{"formula": "LaYCu2O4", "sg": "P-3m1", "xc": "DFT-r2SCAN", "unit cell volume (Z = 1) [Å³]": 133.8, "volume per atom [Å³]": 16.73}
{"formula": "rock-salt titanium monoboride", "xc": "DFT (LDA)", "unit cell volume (8 atoms) [Å³]": 88.51}
{"formula": "Ti3Cu3S8", "sg": "R-3m", "xc": "N12", "cell volume V (hexagonal axes, Z = 3) [Å³]": 714.6, "volume per atom [Å³]": 17.01}
{"formula": "TiV2", "sg": "Fd-3m", "xc": "DFT (LDA)", "unit cell volume (24 atoms) [Å³]": 335.1}
{"formula": "GeSiN2O", "sg": "P21", "xc": "LDA+U", "cell volume V [Å³]": 126.2, "number of atoms in the cell": 10, "volume per atom [Å³]": 12.62}
{"formula": "α-titanium", "sg": "P6_3/mmc", "xc": "GFN1-xTB (tight binding)", "conventional cell volume (2 atoms) [Å³]": 36.59, "volume per atom [Å³]": 18.30}
{"formula": "BeSrSbH", "sg": "P3m1", "xc": "DFT-PBEsol", "unit cell volume [Å³]": 73.56, "number of formula units Z": 1}
{"formula": "KRbGeI4", "sg": "Cmcm", "xc": "DFT-r2SCAN", "cell volume V [Å³]": 1245, "number of atoms in the cell": 28}
{"formula": "Rh3Te4", "sg": "C2/m", "xc": "optB86b-vdW", "unit cell volume [Å³]": 308.4, "number of atoms in the cell": 14}
{"formula": "PtTeO4", "sg": "C2/c", "xc": "DFT-r2SCAN", "unit cell volume (24 atoms) [Å³]": 415.4}
{"formula": "Co2TlKCl6", "sg": "C2/c", "xc": "r2SCAN+U+rVV10", "volume of the unit cell [Å³]": 1134, "number of atoms in the cell": 40}
{"formula": "AlV3", "sg": "P4/mmm", "xc": "HSEsol", "conventional cell volume (Z = 1) [Å³]": 52.70}
{"formula": "rock-salt barium monoselenide", "xc": "DFT-PBEsol", "unit cell volume (8 atoms) [Å³]": 282.0}
{"formula": "SnGaAg", "sg": "Fmmm", "xc": "DFT-PBEsol", "unit cell volume (Z = 8) [Å³]": 492.6, "volume per atom [Å³]": 20.52}
{"formula": "CdMgC2N4", "sg": "R-3m", "xc": "PET-OMat-S (machine-learned potential)", "volume of the unit cell (hexagonal axes) [Å³]": 300.2, "number of atoms in the cell": 24}
{"formula": "Li4Ag3AuS4", "sg": "C2/m", "xc": "DFT-r2SCAN", "unit-cell volume [Å³]": 457.5, "number of atoms in the cell": 24}
{"formula": "Sn2InAu2Mg", "sg": "P-4m2", "xc": "DFT-r2SCAN", "unit cell volume [Å³]": 139.2, "number of atoms in the cell": 6, "volume per atom [Å³]": 23.20}
{"formula": "GaCuBaP2", "sg": "P2_1/c", "xc": "DFT-r2SCAN", "unit cell volume (Z = 8) [Å³]": 818.8, "volume per atom [Å³]": 20.47}
{"formula": "Mo2SrAs2", "sg": "I4/mmm", "xc": "DFT-r2SCAN", "cell volume [Å³]": 211.0, "number of formula units Z": 2}
{"formula": "SnCd3S4", "sg": "Cmmm", "xc": "DFT-PBEsol", "cell volume [Å³]": 330.2, "number of atoms in the cell": 16, "volume per atom [Å³]": 20.64}
{"formula": "MgSrO2", "sg": "P4/nmm", "xc": "DFT-HSE06", "volume of the unit cell [Å³]": 109.2, "number of formula units Z": 2}
{"formula": "ZnHg3MgTe5", "sg": "R3m", "xc": "DFT-PBEsol", "conventional cell volume (hexagonal axes) [Å³]": 988.4, "number of formula units Z": 3, "volume per atom [Å³]": 32.95}
{"formula": "BiSbTe3", "sg": "R3m", "xc": "PET-OMAD-S+D3(BJ) (machine-learned potential)", "unit cell volume (hexagonal axes, Z = 3) [Å³]": 458.3}
{"formula": "TiHfSiGeO8", "sg": "Imm2", "xc": "DFT-PBEsol", "unit cell volume [Å³]": 242.8, "number of formula units Z": 2, "volume per atom [Å³]": 10.12}